Simulation summary

With r²SCAN, we obtain for full-Heusler Ru2TiGe a mean on site force constant (Ru) of 236 N/m, a mean on site force constant (Ti) of 198 N/m and a mean on site force constant (Ge) of 166 N/m.
With HSE06, we obtain for La3Y13O24 (P1) a calculated band gap of 5.3 eV.